Simulation summary

tetragonal CdZn3O4 [P-4m2], -1.5% (001) biaxial strain by hybrid DFT (HSE06) => relative change in the (001) interplanar spacing 2.213 %